First-principles data

Task: estimate the PET-OMAD-S (machine-learned potential) result for Cu6Sn2BiSb [#187].
Answer: volume of the conventional unit cell (10 atoms) 178.9 Å³

Q: What does r2SCAN+rVV10 give for chalcopyrite silver aluminum telluride?
A: The volume of the unit cell is 483.7 Å³ and the number of formula units Z is 4.